formula; symmetry; method; specific heat c at T = 300 K [J g⁻¹ K⁻¹]
Ba3Sc4O9; R-3; r²SCAN; 0.455
Dy2O3; Ia-3; r²SCAN; 0.276
pyrite-type NiS₂; Pa3̄, cubic; r²SCAN; 0.543
baddeleyite-type TaON; -; r²SCAN; 0.253
ZnInGaO4; R3m; r²SCAN; 0.438
Sr₃NiScO₆; C2/c, monoclinic; r²SCAN+U; 0.499
pyrophanite (MnTiO₃); -; r²SCAN+U; 0.647
Mg2TeSe; I-42d; r²SCAN+rVV10; 0.365